Calculated properties

## Mg2O4Ti (No. 91)
DFT-r2SCAN results
direction-averaged coefficient of linear thermal expansion (CLTE) at 300 K: 7.6 10⁻⁶/K
linear thermal expansivity α averaged over the range 300–1000 K: 9.5 10⁻⁶/K
αL (full QHA, 300 K): 7.8 10⁻⁶/K
Grüneisen parameter γ at 300 K: 1.25
rate of pressure rise with temperature at constant volume at 300 K: 3.5 MPa/K
volumetric expansion from zero-point vibrations relative to the static lattice: 0.93 % of volume
measured: Mg2O4Ti (Fd-3m): linear thermal expansion coefficient 10.97 10⁻⁶/K (298 to 1273 K)

## ordered Hf0.25Ti0.75C (No. 221)
DFT-r2SCAN results
direction-averaged coefficient of linear thermal expansion (CLTE) at 300 K: 6.4 10⁻⁶/K
linear thermal expansivity α averaged over the range 300–1000 K: 7.9 10⁻⁶/K
αL (full QHA, 300 K): 6.6 10⁻⁶/K
Grüneisen parameter γ at 300 K: 1.74
rate of pressure rise with temperature at constant volume at 300 K: 4.8 MPa/K
volumetric expansion from zero-point vibrations relative to the static lattice: 0.70 % of volume

## Cu2O3Sr (No. 65)
DFT-r2SCAN results
direction-averaged coefficient of linear thermal expansion (CLTE) at 300 K: 11.5 10⁻⁶/K
αL (full QHA, 300 K): 12.1 10⁻⁶/K
Grüneisen parameter γ at 300 K: 1.15
rate of pressure rise with temperature at constant volume at 300 K: 3.0 MPa/K
volumetric expansion from zero-point vibrations relative to the static lattice: 0.76 % of volume
V(300 K): 13.38 Å3/atom

## InAl7N8 (Cm)
DFT-r2SCAN results
direction-averaged coefficient of linear thermal expansion (CLTE) at 300 K: 3.2 10⁻⁶/K
linear thermal expansivity α averaged over the range 300–1000 K: 5.0 10⁻⁶/K
αL (full QHA, 300 K): 3.3 10⁻⁶/K
Grüneisen parameter γ at 300 K: 0.80
rate of pressure rise with temperature at constant volume at 300 K: 1.9 MPa/K
volumetric expansion from zero-point vibrations relative to the static lattice: 0.78 % of volume

## AlBaGe (No. 187)
DFT-r2SCAN results
direction-averaged coefficient of linear thermal expansion (CLTE) at 300 K: 19.3 10⁻⁶/K
Grüneisen parameter γ at 300 K: 1.92
rate of pressure rise with temperature at constant volume at 300 K: 2.7 MPa/K
volumetric expansion from zero-point vibrations relative to the static lattice: 0.47 % of volume
V(300 K): 29.01 Å3/atom
theoretical density at a temperature of 300 K: 4.52 g/cm3

## ordered Mg0.25Zn0.75Se (No. 121)
DFT-r2SCAN results
direction-averaged coefficient of linear thermal expansion (CLTE) at 300 K: 7.4 10⁻⁶/K
linear thermal expansivity α averaged over the range 300–1000 K: 7.9 10⁻⁶/K
αL (full QHA, 300 K): 7.7 10⁻⁶/K
Grüneisen parameter γ at 300 K: 0.80
rate of pressure rise with temperature at constant volume at 300 K: 1.3 MPa/K
volumetric expansion from zero-point vibrations relative to the static lattice: 0.43 % of volume

## Ir2LaSi2 (No. 139)
DFT-r2SCAN results
direction-averaged coefficient of linear thermal expansion (CLTE) at 300 K: 7.5 10⁻⁶/K
linear thermal expansivity α averaged over the range 300–1000 K: 7.9 10⁻⁶/K
αL (full QHA, 300 K): 7.9 10⁻⁶/K
electronic part of the thermal expansion: -0.1 10⁻⁶/K
Grüneisen parameter γ at 300 K: 1.53
rate of pressure rise with temperature at constant volume at 300 K: 3.3 MPa/K